{"compound": "HfCrNSe2", "space_group": "P21/m", "method": "r²SCAN+rVV10", "cell volume (Z = 8) [Å³]": 699.6}
{"compound": "K3SbO4", "space_group": "P2/c", "method": "r2SCAN meta-GGA", "unit cell volume (Z = 2) [Å³]": 259.0}
{"compound": "Al4Cu5Ta", "space_group": "P4/mmm", "method": "DFT (PBEsol)", "unit cell volume (10 atoms) [Å³]": 131.6}
{"compound": "Zr6ZnN3", "space_group": "P21/m", "method": "r2SCAN meta-GGA", "unit cell volume [Å³]": 319.6, "number of formula units Z": 2}
{"compound": "double perovskite FeMn2SbO6", "method": "r²SCAN+U", "unit cell volume (20 atoms) [Å³]": 216.6}
{"compound": "Ta3MoO6", "space_group": "R3", "method": "r2SCAN meta-GGA", "volume of the conventional unit cell (hexagonal axes) [Å³]": 339.6, "number of atoms in the cell": 30, "volume per atom [Å³]": 11.32}
{"compound": "IrPoI", "space_group": "C2/m", "method": "r²SCAN+rVV10", "cell volume [Å³]": 345.4, "number of formula units Z": 4}
{"compound": "CaIn2As", "space_group": "Amm2", "method": "r²SCAN+rVV10", "unit-cell volume [Å³]": 205.8, "number of atoms in the cell": 8}
{"compound": "AgTi2", "space_group": "I4/mmm", "method": "EAM (force field)", "unit cell volume [Å³]": 107.4, "number of atoms in the cell": 6, "volume per atom [Å³]": 17.90}
{"compound": "CaYAg2Sn2", "space_group": "P-3m1", "method": "r²SCAN+D3(BJ)", "conventional cell volume (6 atoms) [Å³]": 143.7}
{"compound": "GaCa2Te4", "space_group": "P21/m", "method": "PET-OMAD-S (machine-learned potential)", "cell volume V (14 atoms) [Å³]": 412.5}
{"compound": "beta′-ZnCu", "method": "vdW-DF-cx", "unit cell volume (2 atoms) [Å³]": 24.48}
{"compound": "CSiGe2", "space_group": "P-4m2", "method": "PET-OMAD-S (machine-learned potential)", "unit cell volume [Å³]": 65.09, "number of formula units Z": 1}
{"compound": "SnF4", "space_group": "I4/mmm", "method": "optB86b-vdW", "unit-cell volume (Z = 2) [Å³]": 134.0, "volume per atom [Å³]": 13.40}
{"compound": "scheelite SrWO4", "space_group": "I41/a", "method": "r2SCAN meta-GGA", "unit-cell volume [Å³]": 354.0, "number of formula units Z": 4, "volume per atom [Å³]": 14.75}
{"compound": "C4H6N10", "space_group": "P21/c", "method": "rVV10", "unit cell volume [Å³]": 361.0, "number of atoms in the cell": 40, "volume per atom [Å³]": 9.026}
{"compound": "Bi2Pb2O7", "space_group": "Cm", "method": "r2SCAN meta-GGA", "conventional cell volume (22 atoms) [Å³]": 322.1, "volume per atom [Å³]": 14.64}
{"compound": "CaI2", "space_group": "Pnnm", "method": "r²SCAN+rVV10", "cell volume [Å³]": 242.8, "number of formula units Z": 2}
{"compound": "CdPt3", "space_group": "P4/mmm", "method": "r2SCAN meta-GGA", "volume of the conventional unit cell [Å³]": 64.36, "number of formula units Z": 1}
{"compound": "W2Mo4RuCu", "space_group": "Pmmm", "method": "optPBE-vdW", "cell volume [Å³]": 123.2, "number of formula units Z": 1}
{"compound": "BaW2O6", "space_group": "Cmcm", "method": "r2SCAN meta-GGA", "unit-cell volume (36 atoms) [Å³]": 505.8}
{"compound": "Cu3CaSiGe3O12", "space_group": "R-3", "method": "MACE-MPA-0 (machine-learned potential)", "cell volume (hexagonal axes) [Å³]": 575.1, "number of formula units Z": 3, "volume per atom [Å³]": 9.585}
{"compound": "CaIrIn2", "space_group": "Cmcm", "method": "SevenNet-l3i5 (machine-learned potential)", "unit cell volume (Z = 4) [Å³]": 368.1, "volume per atom [Å³]": 23.01}
{"compound": "GeS", "space_group": "Imma", "method": "rev-vdW-DF2", "conventional cell volume (8 atoms) [Å³]": 212.6, "volume per atom [Å³]": 26.57}
{"compound": "Fe4Cu2PtNi", "space_group": "Amm2", "method": "PET-OMat-S (machine-learned potential)", "unit cell volume (16 atoms) [Å³]": 196.4}
{"compound": "Zn2Au2Sr", "space_group": "I4/mmm", "method": "r2SCAN meta-GGA", "unit cell volume [Å³]": 213.4, "number of formula units Z": 2}
{"compound": "GaLiPdPt", "space_group": "P4mm", "method": "PET-OMAD-S (machine-learned potential)", "conventional cell volume (Z = 1) [Å³]": 53.70}
{"compound": "Au2ScYSi2", "space_group": "P3m1", "method": "r2SCAN meta-GGA", "volume of the unit cell (Z = 1) [Å³]": 114.3}
{"compound": "CdHgTe2", "space_group": "P-4m2", "method": "DFT (PBEsol)", "unit cell volume [Å³]": 137.7, "number of formula units Z": 1}
{"compound": "LiBaP", "space_group": "Cmcm", "method": "optB88-vdW", "cell volume [Å³]": 310.7, "number of formula units Z": 4}
{"compound": "YLaO2Te", "space_group": "I4mm", "method": "HSE06 hybrid DFT", "volume of the conventional unit cell (Z = 2) [Å³]": 206.6, "volume per atom [Å³]": 20.66}
{"compound": "Sc4SeS5", "space_group": "Pm", "method": "r2SCAN meta-GGA", "conventional cell volume [Å³]": 225.2, "number of formula units Z": 1}